Computed values

r²SCAN gives Rh2In2Ga (space group Immm) an electric field gradient (EFG) V_zz at rhodium nuclei of -7.33 ×10²¹ V/m², a η_Q(Rh) of 0.49, an electric field gradient (EFG) V_zz at indium nuclei of -6.87 ×10²¹ V/m², a η_Q(In) of 0.80, a magnitude of C_Q(In) of 128 MHz and a maximum indium nuclear quadrupole resonance (NQR) frequency of 20.2 MHz.

r²SCAN gives Ti5CO2N2 (space group R-3m) an electric field gradient (EFG) V_zz at nitrogen nuclei of 0.11 ×10²¹ V/m², a η_Q(N) of 0.00, a magnitude of C_Q(N) of 0.053 MHz and a maximum nitrogen nuclear quadrupole resonance (NQR) frequency of 0.040 MHz.

r²SCAN predicts that LiBaCu2P2 (space group P-3m1) has an electric field gradient (EFG) V_zz at lithium nuclei of 0.02 ×10²¹ V/m², an electric field gradient (EFG) V_zz at barium nuclei of -9.20 ×10²¹ V/m², a η_Q(Ba) of 0.00, a magnitude of C_Q(Ba) of 52.5 MHz, a maximum barium nuclear quadrupole resonance (NQR) frequency of 26.2 MHz and an electric field gradient (EFG) V_zz at copper nuclei of 2.10 ×10²¹ V/m².

r²SCAN predicts that Ac3AgHg2 (space group Cmmm) has an electric field gradient (EFG) V_zz at silver nuclei of 1.50 ×10²¹ V/m² and a η_Q(Ag) of 0.32.

r²SCAN gives Hf2S (dihafnium sulfide) (space group P-3m1) an electric field gradient (EFG) V_zz at hafnium nuclei of -1.04 ×10²¹ V/m², a η_Q(Hf) of 0.00, a magnitude of C_Q(Hf) of 84.5 MHz, a maximum hafnium nuclear quadrupole resonance (NQR) frequency of 18.1 MHz, an electric field gradient (EFG) V_zz at sulfur nuclei of 0.54 ×10²¹ V/m² and a η_Q(S) of 0.00.

r2SCAN+rVV10 predicts that Ag3OsI2Br6 (space group C2/m) has an electric field gradient (EFG) V_zz at iodine nuclei of -33.1 ×10²¹ V/m², a η_Q(I) of 0.77, a magnitude of C_Q(I) of 551 MHz and a maximum iodine nuclear quadrupole resonance (NQR) frequency of 151 MHz.

r²SCAN predicts that YCoCuGe2 (space group I-4m2) has an electric field gradient (EFG) V_zz at copper nuclei of -0.54 ×10²¹ V/m², a η_Q(Cu) of 0.00, a magnitude of C_Q(Cu) of 2.87 MHz, a maximum copper nuclear quadrupole resonance (NQR) frequency of 1.43 MHz, an electric field gradient (EFG) V_zz at germanium nuclei of 5.98 ×10²¹ V/m² and a η_Q(Ge) of 0.33.

r2SCAN+rVV10 predicts that NaPb2Cl5 (space group Cmcm) has an electric field gradient (EFG) V_zz at sodium nuclei of -0.22 ×10²¹ V/m², a η_Q(Na) of 0.53, a magnitude of C_Q(Na) of 0.542 MHz, a maximum sodium nuclear quadrupole resonance (NQR) frequency of 0.283 MHz, an electric field gradient (EFG) V_zz at lead nuclei of -7.78 ×10²¹ V/m² and a η_Q(Pb) of 0.57.

r²SCAN predicts that Ba2LaVO6 (space group Fm-3m) has an electric field gradient (EFG) V_zz at barium nuclei of 0.00 ×10²¹ V/m², an electric field gradient (EFG) V_zz at lanthanum nuclei of 0.00 ×10²¹ V/m², an electric field gradient (EFG) V_zz at vanadium nuclei of 0.00 ×10²¹ V/m², an electric field gradient (EFG) V_zz at oxygen nuclei of 0.37 ×10²¹ V/m², a η_Q(O) of 0.00 and a magnitude of C_Q(O) of 0.228 MHz.

r²SCAN gives K2BaRhO4 (space group I-4m2) an electric field gradient (EFG) V_zz at barium nuclei of -1.67 ×10²¹ V/m², a η_Q(Ba) of 0.00, a magnitude of C_Q(Ba) of 9.54 MHz, a maximum barium nuclear quadrupole resonance (NQR) frequency of 4.77 MHz, an electric field gradient (EFG) V_zz at rhodium nuclei of 13.0 ×10²¹ V/m² and a η_Q(Rh) of 0.00.

r²SCAN gives Tl2GaF5 (space group Cmcm) an electric field gradient (EFG) V_zz at thallium nuclei of 6.31 ×10²¹ V/m², a η_Q(Tl) of 0.32, an electric field gradient (EFG) V_zz at gallium nuclei of 7.71 ×10²¹ V/m², a η_Q(Ga) of 0.00, a magnitude of C_Q(Ga) of 31.9 MHz and a maximum gallium nuclear quadrupole resonance (NQR) frequency of 15.9 MHz.

r²SCAN gives CoNiIr (space group Imm2) an electric field gradient (EFG) V_zz at cobalt nuclei of -2.02 ×10²¹ V/m², a η_Q(Co) of 0.66, a magnitude of C_Q(Co) of 20.6 MHz, a maximum cobalt nuclear quadrupole resonance (NQR) frequency of 4.20 MHz and an electric field gradient (EFG) V_zz at nickel nuclei of 2.36 ×10²¹ V/m².

r²SCAN gives LaFeIrGe2 (space group I-4m2) an electric field gradient (EFG) V_zz at lanthanum nuclei of -7.49 ×10²¹ V/m², a η_Q(La) of 0.14, a magnitude of C_Q(La) of 37.3 MHz, a maximum lanthanum nuclear quadrupole resonance (NQR) frequency of 7.98 MHz, an electric field gradient (EFG) V_zz at iron nuclei of 1.83 ×10²¹ V/m² and a η_Q(Fe) of 0.90.

r2SCAN+rVV10 predicts that FrFe2Se3 (space group Cmcm) has an electric field gradient (EFG) V_zz at francium nuclei of -4.45 ×10²¹ V/m², a η_Q(Fr) of 0.63, an electric field gradient (EFG) V_zz at iron nuclei of 3.40 ×10²¹ V/m² and a η_Q(Fe) of 0.76.

r²SCAN gives ErCoGa (space group Pnma) an electric field gradient (EFG) V_zz at cobalt nuclei of 2.65 ×10²¹ V/m², a η_Q(Co) of 0.41, a magnitude of C_Q(Co) of 26.9 MHz, a maximum cobalt nuclear quadrupole resonance (NQR) frequency of 5.67 MHz, an electric field gradient (EFG) V_zz at gallium nuclei of 5.00 ×10²¹ V/m² and a η_Q(Ga) of 0.13.

r²SCAN gives Y3RhAu (space group P-1) an electric field gradient (EFG) V_zz at rhodium nuclei of -6.72 ×10²¹ V/m² and a η_Q(Rh) of 0.72.